{"compound": "thortveitite-type indium germanate", "method": "DFT-PBE", "cell volume V [Å³]": 297.3, "number of formula units Z": 2}
{"compound": "TiO2 (titanium dioxide)", "space_group": "Pnma, #62", "method": "DFT-PBEsol", "unit cell volume (Z = 4) [Å³]": 198.4, "volume per atom [Å³]": 16.53}